Calculated properties

Compound; Space group; Theory; Result
stannite ZnCu2SiSe4; -; r²SCAN; "hole mass (in the ab plane) 0.71 m_e; hole mass (along c) 0.73 m_e"
ScCuBaTe2S; Cmcm; r2SCAN+rVV10; "hole mass (along a) 0.24 m_e; hole mass (along b) 0.75 m_e; hole mass (along c) 1.5 m_e"
NpPbAg2Cl8; P-1; r2SCAN+rVV10; "hole mass (at 6° from [110]) 0.97 m_e; hole mass (at 12° from the normal to the ab plane) 1.1 m_e; hole mass (at 12° from [1−10]) 15 m_e"
CsInSiO4; Imm2; r²SCAN; "hole mass (along a) 2.6 m_e; hole mass (along c) 3.5 m_e; hole mass (along b) 30 m_e"
NaZnMoO5H; Pnma; r²SCAN; hole mass (along b) 0.98 m_e
LaSbS3; P21/c; r2SCAN+rVV10; "hole mass (at 17° from a) 0.45 m_e; hole mass (along b) 0.71 m_e; hole mass (at 17° from the normal to the ab plane) 1.8 m_e"
ordered TlSe0.5S0.5; Fmmm; r2SCAN+rVV10; "hole mass (along b) 0.26 m_e; hole mass (along c) 0.66 m_e; hole mass (along a) 1.1 m_e"
Ca2GeI6; P-31m; r2SCAN+rVV10; "hole mass (in the ab plane) 2.0 m_e; hole mass (along c) 0.93 m_e"
CsHgInF6; Imma; r²SCAN; "hole mass (along a) 1.2 m_e; hole mass (along c) 5.4 m_e; hole mass (along b) 6.6 m_e"
Mn4P7O24; P-1; r2SCAN+U; "hole mass (along a) 1.5 m_e; hole mass (at 19° from b) 19 m_e; hole mass (at 7° from the normal to the ab plane) 34 m_e"
Ir2S3; R-3c; r²SCAN; "hole mass (in the ab plane) 1.2 m_e; hole mass (along c) 0.77 m_e"
C12H17NO3S; P-1; r2SCAN+rVV10; "hole mass (at 12° from a) 13 m_e; hole mass (at 12° from the normal to the ac plane) 27 m_e; hole mass (at 8° from the normal to the ab plane) 42 m_e"
VHTeSe; R3m; r2SCAN+rVV10; "hole mass (in the ab plane) 1.6 m_e; hole mass (along c) 1.0 m_e"
CH3EuO7S; P41; r2SCAN+rVV10; "hole mass (in the ab plane) 42 m_e; hole mass (along c) 24 m_e"
C6H12N2S4; C2/m; r2SCAN+rVV10; "hole mass (at 17° from the normal to the bc plane) 1.3 m_e; hole mass (along b) 1.6 m_e; hole mass (at 17° from c) 4.6 m_e"
Cr2La2BaO7; I4/mmm; r2SCAN+U; "hole mass (in the ab plane) 2.4 m_e; hole mass (along c) 20 m_e"
CON6; Pnma; r2SCAN+rVV10; "hole mass (along a) 1.7 m_e; hole mass (along c) 9.2 m_e; hole mass (along b) 12 m_e"
Cs2ThBrCl5; I4mm; r2SCAN+rVV10; "hole mass (in the ab plane) 3.0 m_e; hole mass (along c) 1.5 m_e"
Rb2ErPuTe4; P2/m; r2SCAN+rVV10; "hole mass (at 3° from a) 0.51 m_e; hole mass (along b) 2.1 m_e; hole mass (at 3° from the normal to the ab plane) 6.3 m_e"
Li2TlCuCl4; Cmcm; r²SCAN; "hole mass (along b) 0.91 m_e; hole mass (along a) 1.6 m_e; hole mass (along c) 3.6 m_e"
InRbO; C2/m; r2SCAN+rVV10; "hole mass (along b) 0.60 m_e; hole mass (at 5° from the normal to the ab plane) 0.85 m_e; hole mass (at 5° from a) 2.5 m_e"
CaGa2Br6; R3; r2SCAN+rVV10; "hole mass (in the ab plane) 6.3 m_e; hole mass (along c) 2.4 m_e"
Ga2TeSe2; I41md; r2SCAN+rVV10; "hole mass (in the ab plane) 1.3 m_e; hole mass (along c) 1.4 m_e"
ZnCr2O9P2; Pnma; r2SCAN+U; hole mass (along b) 3.0 m_e
Rb2CaCdAs2; P-4m2; r2SCAN+rVV10; "hole mass (in the ab plane) 0.80 m_e; hole mass (along c) 6.0 m_e"
CaMgGeCl6; P42nm; r2SCAN+rVV10; "hole mass (in the ab plane) 1.2 m_e; hole mass (along c) 25 m_e"
CaAsO2I; P21/m; r²SCAN; "hole mass (along b) 0.93 m_e; hole mass (at 8° from a) 1.8 m_e; hole mass (at 8° from the normal to the ab plane) 8.8 m_e"
Ta6ErCsBr18; P-31c; r2SCAN+rVV10; "hole mass (in the ab plane) 24 m_e; hole mass (along c) 0.70 m_e"
AgYCaSe3; C2/m; r²SCAN; "hole mass (along b) 0.22 m_e; hole mass (at 2° from c) 0.78 m_e; hole mass (at 2° from the normal to the bc plane) 10 m_e"
Ge2ON2; Cc; r²SCAN; "hole mass (along b) 1.8 m_e; hole mass (at 15° from the normal to the bc plane) 1.9 m_e; hole mass (at 15° from c) 2.5 m_e"
CaAl2Si2O8; P21; r²SCAN; "hole mass (at 10° from [101]) 4.7 m_e; hole mass (along b) 5.8 m_e; hole mass (at 21° from a) 6.9 m_e"
La3TlRb4O8; R-3m; r²SCAN; "hole mass (in the ab plane) 2.2 m_e; hole mass (along c) 3.7 m_e"